TaRh<sub>2</sub> [Cmcm, No. 63]; r²SCAN; cell volume V 179.8 Å³; number of atoms in the cell 12
InGaN<sub>2</sub> [R3m, No. 160]; LDA; volume of the conventional unit cell (hexagonal axes) 158.6 Å³; number of formula units Z 3
AgBr<sub>3</sub> [R-3m, No. 166]; MS0; cell volume (hexagonal axes, Z = 3) 383.2 Å³; volume per atom 31.93 Å³
CuGaSTe [Cc, No. 9]; AM05; unit cell volume 357.0 Å³; number of formula units Z 4
TiV<sub>3</sub>C<sub>4</sub> [Pmm2, No. 25]; r2SCAN-L; unit cell volume (Z = 1) 94.43 Å³
TaTiSi<sub>2</sub>C<sub>4</sub> [P3m1, No. 156]; HSEsol; cell volume V (8 atoms) 94.20 Å³; volume per atom 11.78 Å³
Fe<sub>2</sub>TaGe [Fm-3m, No. 225]; r²SCAN; unit cell volume (Z = 4) 208.5 Å³; volume per atom 13.03 Å³
Ag5Au [Pmmm]; PET-OMat-S (machine-learned potential); volume of the conventional unit cell 107.0 Å³; number of formula units Z 1